DFT results

| formula | space group | system | theory | remark | result |
|---|---|---|---|---|---|
| Al<sub>2</sub>AuY<sub>2</sub> | No. 12 | - | r2SCAN | - | spectral width of the hyperbolic regime 0.00 eV; mean imaginary part of the interband dielectric function from 800 to 2500 nm 37 |
| BeMgSi<sub>2</sub>C<sub>3</sub> | No. 194 | - | r2SCAN | - | modulus of rigidity (G) 164 GPa; elastic modulus (E) 380 GPa |
| Hf4Si2CN | P-3m1 | - | r2SCAN | - | elastic constant C<sub>33</sub> 325.3 GPa; elastic constant C<sub>44</sub> 144.1 GPa; Poisson's ratio (Hill) 0.243; isotropic aggregate V<sub>P</sub> 5.474 km/s; transverse sound velocity v<sub>t</sub> of the polycrystalline aggregate 3.190 km/s; Debye characteristic temperature from elastic data 426.2 K |
| CuI | No. 164 | - | r²SCAN shifted to the HSE06 gap + SOC | - | calculated absorption onset energy minus bandgap 0.23 eV; photon energy at which the direct absorption coefficient reaches 10 μm⁻¹ 3.91 eV; direct absorption coefficient at 589 nm 0.00 per μm; limiting efficiency of a 0.5-micrometre-thick solar cell based on the direct absorption spectrum 5.8 % |
| VNa<sub>3</sub>O<sub>3</sub>S | No. 161 | n-type carriers | HSE06 + SOC | The electrons are so heavy that they may hop rather than move in bands, which the calculation assumes | thermopower at 900 K for a doping level of 1e+18 cm⁻³ -859 uV/K; thermopower at 900 K for a doping level of 1e+19 cm⁻³ -661 uV/K; thermopower at 900 K for a doping level of 1e+20 cm⁻³ -462 uV/K; thermopower at 900 K for a doping level of 1e+21 cm⁻³ -262 uV/K |
| PtMn<sub>2</sub>Se<sub>6</sub> | No. 12 | - | r²SCAN+rVV10 shifted to the HSE06 gap | - | refractive index at 48° from [001] at a wavelength of 589 nm 3.87; refractive index at 589 nm in a direction 34° from the a axis 3.14; refractive index at 589 nm for light polarized along b 3.82 |
| Cs3Bi2ScS6 | C2/m | - | HSE06 | - | calculated E<sub>gap</sub> 2.5 eV |
| GaFe<sub>6</sub> | No. 166 | - | r2SCAN | - | D<sub>calc</sub> 8.07 g/cm^3; energy above the convex hull of competing phases 5 meV atom⁻¹; atomization energy per atom 4.47 eV atom⁻¹; total density of states (TDOS) at E<sub>F</sub> 0.44 per eV per atom |
| BiSrBaF<sub>2</sub> | No. 107 | - | r²SCAN+rVV10 | - | electric field gradient V<sub>zz</sub> at F -1.15 ×10²¹ V/m²; asymmetry parameter of the electric field gradient at F 0.44 |
| Pt<sub>2</sub>Ir<sub>3</sub>V<sub>3</sub> | No. 71 | - | r2SCAN | - | ΔE<sub>f</sub> -0.5 eV atom⁻¹ |
| Ca<sub>3</sub>TeSe<sub>2</sub> | No. 71 | - | r²SCAN+rVV10 | - | density-of-states mass of conduction electrons 0.90 mₑ; N<sub>C</sub> (300 K) 2.1e+19 cm⁻³; energy separation to the next conduction band 0.56 eV; hole effective mass m<sub>h</sub>* 0.49 mₑ; effective hole mass for density of states calculations 0.57 mₑ; valence-band effective DOS at room temperature 1.1e+19 cm⁻³ |
| ordered In<sub>0.75</sub>Al<sub>0.25</sub>P | No. 215 | n-type carriers | r²SCAN + SOC | - | thermopower at room temperature for a doping level of 1e+18 cm⁻³ -247 uV/K; thermopower at room temperature for a doping level of 1e+19 cm⁻³ -90 uV/K; thermopower at room temperature for a doping level of 1e+20 cm⁻³ -45 uV/K |
| Cs<sub>3</sub>PS<sub>4</sub>(111) | No. 62 | - | r2SCAN | - | surface ionisation energy 4.0 eV |
| ordered Hf<sub>0.5</sub>Zr<sub>0.5</sub>O<sub>2</sub> | No. 2 | - | r2SCAN | - | percentage change in lattice constant a for a volume change of 1% 0.42; per cent change in b-axis length for a unit-cell volume change of 1 per cent 0.06; per cent change in c-axis length for a unit-cell volume change of 1 per cent 0.56 |
| ordered Hf<sub>0.125</sub>Zr<sub>0.875</sub> | No. 71 | ε<sub>biax</sub> = +2.4% in the (100) plane | PET-OMAD-S (machine-learned potential) | - | volume 23 A^3/atom |
| Ni3Fe2Sb(PO4)6 | R3 | - | r²SCAN+U | - | Drude plasma frequency 0.47 eV; root-mean-square Fermi velocity 0.73 ×10⁵ m/s; ρλ 174 ×10⁻¹⁶ Ω m²; ħω_p,min 0.32 eV; largest intraband plasma frequency 0.53 eV; best-axis ρλ 143 ×10⁻¹⁶ Ω m² |